* CaRhBi (Pnma): DFT (PBEsol) unit cell volume (12 atoms) 270.2 Å³
* Pt2Si (I4/mmm): r2SCAN meta-GGA unit cell volume (Z = 2) 92.70 Å³, volume per atom 15.45 Å³
* B1 indium nitride: rSCAN unit cell volume (8 atoms) 100.3 Å³, volume per atom 12.54 Å³
* Ta₂AsP (Imm2): DFT (PBEsol) volume of the unit cell 130.0 Å³, number of formula units Z 2, volume per atom 16.24 Å³
* zinc blende cadmium telluride (F4̄3m): DFT-LDA unit cell volume (Z = 4) 260.7 Å³
* NaDyPb₂ (P4/mmm): r2SCAN meta-GGA cell volume 108.0 Å³, number of formula units Z 1
* tin sesquiselenide (Pnma): r2SCAN meta-GGA unit cell volume (20 atoms) 563.7 Å³
* Pb4Sn2S2TeSe3 (C2): HSE06 hybrid DFT volume of the conventional unit cell 693.6 Å³, number of formula units Z 2
* Nb₂VNi (Ama2): r2SCAN+rVV10 unit cell volume 238.8 Å³, number of atoms in the cell 16, volume per atom 14.93 Å³
* SrMo₂O₇ (Cmme): r2SCAN meta-GGA volume of the conventional unit cell 696.8 Å³, number of atoms in the cell 40
* In₄AlAs₄Sb (R3m): r2SCAN meta-GGA unit cell volume (hexagonal axes) 859.5 Å³, number of formula units Z 3
* MgZnSi2O6 (R3): rigid-ion Morse (force field) cell volume (hexagonal axes) 274.9 Å³, number of formula units Z 3
* La₄Pb₃ (I4̄3d): r2SCAN+rVV10 cell volume 961.2 Å³, number of formula units Z 4
* BaNi2As4 (Immm): r2SCAN meta-GGA unit cell volume 294.7 Å³, number of atoms in the cell 14, volume per atom 21.05 Å³
* NaMoF₄ (P2/c): r2SCAN meta-GGA cell volume V 164.8 Å³, number of atoms in the cell 12
* FeCo7 (Immm): r2SCAN meta-GGA volume of the conventional unit cell 177.1 Å³, number of formula units Z 2
* ordered Ta₀.₇₅Nb₀.₂₅S₂ (R3̄m): rVV10 volume of the unit cell (hexagonal axes) 733.7 Å³, number of atoms in the cell 36
* Co₂Pd₁₄S₇ (Fmm2): DFT (PBEsol) unit cell volume (92 atoms) 1364 Å³
* Lu₆YIn₅O₁₈ (Cm): r2SCANh unit cell volume 816.6 Å³, number of atoms in the cell 60, volume per atom 13.61 Å³
* In₂PBi (R3m): DFT (PBEsol) cell volume V (hexagonal axes, Z = 6) 749.5 Å³
* InGa4AlSb6 (P3m1): DFT-LDA unit cell volume 346.5 Å³, number of atoms in the cell 12
* ScPdP (Pnma): r2SCAN meta-GGA volume of the conventional unit cell 189.2 Å³, number of formula units Z 4
* WRuP2Cl2 (P-6m2): rev-vdW-DF2 unit cell volume 105.0 Å³, number of atoms in the cell 6
* In₂Ga₃Al₂Sb₇ (R3m): PET-OMat-S (machine-learned potential) cell volume V (hexagonal axes, Z = 3) 1341 Å³